First-principles data

Mg2Sc6N (Fm-3m) by optB88-vdW => cell volume V (Z = 4) 751.7 Å³
Ta5Bi (P2/m) by SevenNet-l3i5 (machine-learned potential) (remark: doubtful: it relaxed to a cell whose proportions differ from the given one's by over 8%) => cell volume V 115.3 Å³, number of formula units Z 1
MnCo2B4 (Immm) by PET-OMat-S (machine-learned potential) => cell volume V (Z = 2) 106.7 Å³
K2TeSe3 (P2_1/c) by PBEsol => cell volume V (24 atoms) 828.8 Å³
NaLiTe (P-6m2) by r2SCAN+rVV10 => cell volume V 80.07 Å³, number of formula units Z 1, volume per atom 26.69 Å³
B2 zirconium cobalt (Pm-3m) by revPBE => cell volume V 33.26 Å³, number of atoms in the cell 2, volume per atom 16.63 Å³
Sr2PdGa3 (Pmm2) by r²SCAN => cell volume V (Z = 1) 151.2 Å³
CuSnO2 (P4/nmm) by PBE+D3(BJ) => cell volume V 115.2 Å³, number of atoms in the cell 8